Computed values

Q: What does revPBE give for distorted rutile MoO₂?
A: The Mo spin magnetic moment m_s is 0.00 Bohr magnetons.